Simulation summary

Within the study of adsorption in HSE06+D4 (starting from r²SCAN's structures), Ni3Pd2Si5(100) surface (P21/c, #14) is found to have an adsorption energy E_ads of CO calculated using HSE06 with the D4 dispersion correction of -0.61 eV.